Computed values

| Compound | Symmetry | System | Theory | Remark | Result |
|---|---|---|---|---|---|
| Cs2Se2S | Pmn21 | - | DFT-r2SCAN | - | modulus of elasticity in shear 7 GPa; Young's modulus E 18 GPa |
| Y2Ru3Ir | P63/mmc | - | DFT-r2SCAN | - | calculated SOC-corrected band gap 0.00 eV |
| tetragonal Au2YGe2 | I4/mmm | - | DFT-PBEsol | - | lowest zone-center optical phonon frequency (negative if imaginary) 21.40 cm-1 |
| cubic K2FrAs(331) | Fm-3m | - | DFT-r2SCAN | perhaps lowered by a distortion | surface formation energy 0.21 J/m^2 |
| Tl3PaV2S6 | C2/m | - | DFT-r2SCAN | - | calculated VBM–CBM gap 0.43 eV |
| triclinic NbS2ICl | P-1 | - | DFT-HSE06 | - | calculated direct band gap 2.48 eV |
| tetragonal FeMn2V3 | P4/mmm | - | r2SCAN with spin–orbit coupling | - | MAE density 0.095 MJ/m³; magnetocrystalline anisotropy (MCA) 0.0078 meV per magnetic atom; spin magnetization 0.17 T |
| rhombohedral ZnLaSbO | R-3m | - | DFT-r2SCAN | - | modulus of elasticity in shear 20.1 GPa; Young's modulus E 55.1 GPa; Poisson's ratio 0.37; density 6.42 g/cm³; bulk modulus B 70.9 GPa; universal elastic anisotropy (A_U) 6.2 |
| monoclinic CoSrBaN2 | C2/m | - | DFT-r2SCAN | - | density 5.25 g/cm³; energy relative to competing phases 48 meV/atom; atomisation energy per atom 4.22 eV/atom |
| monoclinic CuTm2B4O10 | P2_1/c | - | r2SCAN shifted to the HSE06 gap | - | refractive index n_b at 589 nm 1.77; principal refractive index at 589 nm (14° from a) 1.82; refractive index at 589 nm at 13° to the c axis 1.83 |
| monoclinic CdTeO4 | P2/c | - | DFT-r2SCAN | - | E_above_hull 12 meV/atom; atomisation energy per atom 3.63 eV/atom; density 6.59 g/cm³; E_form (SOC) -1.165 eV/atom |
| Si51H49 glass (at.%, 1.760 g/cc) | - | - | r2SCAN+rVV10 | a learned potential made the glass | elastic modulus 46.161 GPa; average coordination number 3.987; average bond length d_avg 2.339 angstrom; formation energy 0.153 eV/atom; hydrostatic pressure 1.511 GPa |
| monoclinic In3AgY6 | P2_1/m | - | DFT-r2SCAN | - | saturation magnetization 0.063 T; P(E_F) 13 % |
| Mg6TiO8 | Fm-3m | +2% uniaxial strain along [001] | DFT (LDA) | - | atomic volume 9.7 Å^3/atom |
| trigonal CoSrAsO6 | P312 | - | r2SCAN+U | - | paramagnetic Curie–Weiss temperature -6.6 K |
| chalcopyrite AlGaN2 | - | - | DFT-HSE06 | doubtful: it includes the strain energy of another functional's geometry | E_f -1.06 eV/atom |
| monoclinic K2TeSOF4 | Cm | - | DD-RSH-CAM+SOC | - | calculated E_g^dir 6.258 eV |
| hexagonal AlAuNb4C2 | P-6m2 | - | DFT-r2SCAN | - | modulus of elasticity in shear 103 GPa; Young's modulus E 263 GPa; Poisson's ratio 0.28; density 8.69 g/cm³; bulk modulus B 196 GPa; universal elastic anisotropy (A_U) 0.05 |
| SrAgAsO4 | Cmcm | Sr vacancy, in equilibrium with the phases into which the crystal would decompose | r2SCAN with HSE06 band edges | further charges may be stable | ΔE_f(q = 0) with the Fermi energy at the VBM 2.39 eV; ΔE_f(q = -1) with the Fermi energy at the VBM 3.17 eV; ΔE_f(q = -2) with the Fermi energy at the VBM 4.20 eV |
| tetragonal Pt2HfSr | P4/mmm | - | DFT-r2SCAN | - | ε′(633 nm) -1.3; imaginary permittivity ε″ at 633 nm 11 |
| CaGaAs | Cmcm | - | DFT-HSE06 | - | calculated VBM–CBM gap 0.00 eV |
| TiNbRh6In4 | Pmmm | - | DFT-PBEsol | doubtful: it relaxed to a cell whose proportions differ from the given one's by over 8% | N(E) within ~0.4 eV of E_F 0.679 states/eV per atom; energy per atom referenced to the I4/mmm atomic arrangement -1.609 meV/atom |
| trigonal Tc2MnKO8 | P-3m1 | - | DFT-r2SCAN | - | average Bader volume per K atom 19.4 Å³; average Bader volume per Mn atom 9.0 Å³; average Bader volume per Tc atom 11.8 Å³; average Bader volume per O atom 17.7 Å³ |
| monoclinic InCdF5 | C2/c | - | DFT-HSE06 | - | calculated VBM–CBM gap 5.40 eV |